First-principles data

Na2CdBr4 (Cmmm), -0.75% uniaxial strain along [001] / SevenNet-l3i5 (machine-learned potential) / volume: 30.8 Å3/atom
Y2Rh6Si (Fm-3m, No. 225) / DFT-r2SCAN / volume: 16.4 Å3/atom
CeMgCu2 (P63/mmc, No. 194) / DFT-r2SCAN / volume: 19.7 Å3/atom
Cr2Ga2SeS5 (Cm), spins ferromagnetic / r²SCAN+rVV10 / volume: 19.8 Å3/atom